{"compound": "MoSn2NaF8", "space_group": "P-1", "method": "r²SCAN+U shifted to the HSE06 gap", "refractive index at 589 nm in a direction 24° from the a axis": 1.70, "refractive index at 589 nm at 45° to the c axis": 1.74, "refractive index at 589 nm for light polarized at 54° to b": 1.75}
{"compound": "Na2TiO6H6", "space_group": "R-3", "method": "r²SCAN+rVV10 shifted to the HSE06 gap", "no(589 nm)": 1.70, "index of refraction along c at a wavelength of 589 nm": 1.74}
{"compound": "LaSr2TlS4", "space_group": "P2/m", "method": "r²SCAN+rVV10 shifted to the HSE06 gap", "RI at 589 nm (along b)": 2.49, "refractive index at 589 nm in a direction 36° from the a axis": 2.50, "refractive index at 589 nm at 18° to the c axis": 2.56}
{"compound": "HgSr2O2Br2", "space_group": "C2/m", "method": "r²SCAN shifted to the HSE06 gap", "RI at 589 nm (along b)": 1.91, "refractive index at 589 nm normal to the ab plane": 1.93, "refractive index along the a axis at 589 nm": 2.00}
{"compound": "Cd3Mg2TeS4", "space_group": "I-4m2", "method": "r²SCAN+rVV10 shifted to the HSE06 gap", "no(589 nm)": 2.46, "index of refraction along c at a wavelength of 589 nm": 2.44}
{"compound": "MoMnBaO6", "space_group": "P312", "method": "r²SCAN+U shifted to the HSE06 gap", "no(589 nm)": 2.35, "index of refraction along c at a wavelength of 589 nm": 2.18}
{"compound": "PbVO2(PO4)", "space_group": "P21/c", "method": "r²SCAN shifted to the HSE06 gap", "refractive index at 589 nm at 35° to the c axis": 2.08, "refractive index at 589 nm in a direction 36° from the a axis": 2.19, "RI at 589 nm (along b)": 2.26}
{"compound": "SrIn2As2", "space_group": "P2/m", "method": "r²SCAN+rVV10 shifted to the HSE06 gap", "principal refractive index at 589 nm (axis close to the bc-plane normal)": 4.06, "RI at 589 nm (along b)": 4.10, "refractive index at 589 nm at 8° to the c axis": 4.33}